DFT results

ZnTe grown at 1000 °C and anion share 0.1 with P and S doping concentrations of 10^18.8 and 10^17.5 cm⁻³ by VASP (PBEsol with hybrid band edges) -> base-10 logarithm of the hole concentration per cm³ 18.78, log10 of the compensating charge concentration in cm⁻³ 17.45, supersaturation in energy terms -0.346 eV
rosiaite (PbSb2O6) by r2SCAN -> hole effective mass in the heaviest direction 0.93 m_0, VB1–VB2 splitting at the VBM 1.51 eV, closest approach in energy of the next band to the lowest conduction band in the vicinity of the CBM 2.78 eV, closest approach in energy of the top valence band to the next lower band around the VBM 1.33 eV
Rb2Mn3S4 (#72) by PBE -> calculated density 3.22 g cm⁻³, energy of cohesion 3.61 eV/atom; vs experimental value: density 3.42 g/cm³ (orthorhombic, Cs2Mn3S4 type, single crystal, X-ray)
InMoS2 (#187) by vdW-DF3-opt2 -> atomic volume 20.2 Å3/atom
Fe4Br2Cl13 (#1) by r²SCAN+rVV10 -> site magnetic moment (max.) 3.97 Bohr magnetons, saturation magnetic polarisation J_s 0.00 T, modulus of the electron spin polarization P(E_F) 0.0 %, energy gain of the FM state over the most stable alternative spin configuration -4 meV per magnetic atom
HfRuNiSi2 (#119) by PET-OMAD-S (machine-learned potential) -> bulk modulus B_0 190 GPa
Ga2SbP (#122) by r²SCAN+rVV10 -> calculated density 5.08 g cm⁻³, decomposition energy ΔE_d (compound minus competing phases) 34 meV/atom, energy of cohesion 3.43 eV/atom
Sb4S3Te3 (Cm), sheet, 2 layers by PBE+D3(BJ) -> cleaving energy 0.41 J/m²